{"formula": "ordered K0.5Li1.5S", "sg": "Pmn2_1, No. 31", "xc": "r²SCAN+rVV10", "calculated smallest direct gap [eV]": 3.95}
{"formula": "Pb2ZnF6", "sg": "P2_1/c, No. 14", "xc": "hybrid DFT (HSE06)", "calculated smallest direct gap [eV]": 5.98, "crystal density [g/cm3]": 7.34, "decomposition energy (negative if stable) [meV per atom]": 13}